Computed values

| compound | space group | theory | result |
|---|---|---|---|
| Bi1 Nd2 Te4 | Imma | r2SCAN+rVV10 | unit-cell volume 1018 Å³; number of atoms in the cell 28; volume per atom 36.35 Å³ |
| Y2RuNiGe4 | Amm2 | vdW-DF2 | conventional cell volume 326.4 Å³; number of formula units Z 2 |
| Ca1 Co1 Mg1 Ni3 | R3m | GGA-PBEsol | unit cell volume (hexagonal axes, 18 atoms) 248.4 Å³; volume per atom 13.80 Å³ |
| rutile GeO<sub>2</sub> | P4<sub>2</sub>/mnm | PBE+D3(BJ) | cell volume V (6 atoms) 57.88 Å³ |
| As2 Zr1 | Pnma | PET-OMAD-S (machine-learned potential) | volume of the conventional unit cell 223.6 Å³; number of formula units Z 4 |
| siderite (FeCO<sub>3</sub>) | R-3c | PET-OMat-S (machine-learned potential) | unit cell volume (hexagonal axes, Z = 6) 305.9 Å³ |
| Ag1 Cu3 | I4/mmm | HSE | unit cell volume 108.0 Å³; number of atoms in the cell 8; volume per atom 13.49 Å³ |
| Dion–Jacobson phase CsSr<sub>2</sub>Nb<sub>3</sub>O<sub>10</sub> | - | r²SCAN | unit cell volume (16 atoms) 239.7 Å³ |
| Cd1 Cl6 Ge2 | C2/m | r2SCAN+rVV10 | unit cell volume 451.1 Å³; number of formula units Z 2 |
| Al3 As2 Ga1 P2 | Amm2 | GGA-PBEsol | volume of the unit cell 345.3 Å³; number of atoms in the cell 16 |
| Ca3 Sn1 Te4 | Pm-3m | r²SCAN | conventional cell volume 259.8 Å³; number of atoms in the cell 8; volume per atom 32.48 Å³ |
| C20H16N4O4 | P-1 | r2SCAN+rVV10 | unit cell volume 390.7 Å³; number of formula units Z 1 |
| C1 N4 Zr2 | Immm | r²SCAN | unit cell volume 212.1 Å³; number of atoms in the cell 14 |
| Au1 Co2 Ge4 | R-3m | r²SCAN | cell volume (hexagonal axes) 322.6 Å³; number of formula units Z 3 |
| Y2IrO6 | P21/c | r²SCAN | unit cell volume (18 atoms) 234.5 Å³ |
| Mg2 S1 Te3 Zn2 | Pmm2 | PET-MAD-S 1.6 (machine-learned potential) | unit cell volume 226.1 Å³; number of formula units Z 1 |
| N5 Nb2 V1 Zr2 | R3m | PET-OMAD-S (machine-learned potential) | cell volume (hexagonal axes) 318.0 Å³; number of atoms in the cell 30 |
| Cd2 F9 Mg1 Tl3 | P-3m1 | r²SCAN | conventional cell volume 236.0 Å³; number of formula units Z 1; volume per atom 15.73 Å³ |
| RbTiCl3 | P-6m2 | GGA-PBE | unit cell volume (10 atoms) 269.8 Å³ |
| Cd2SnO4 | Pbam | optB88-vdW | volume of the unit cell (Z = 2) 182.1 Å³ |
| Ge6 Mn6 Y1 | P6/mmm | TPSS | unit cell volume 181.1 Å³; number of formula units Z 1 |
| NbHfCN | R3m | HSE | unit cell volume (hexagonal axes, 12 atoms) 136.6 Å³ |
| AuGaSe2 | R-3m | GGA-PBEsol | volume of the unit cell (hexagonal axes, 12 atoms) 280.0 Å³ |
| Ca2 Mg1 Te3 | P-3m1 | SevenNet-0 (machine-learned potential) | cell volume (Z = 1) 184.3 Å³; volume per atom 30.71 Å³ |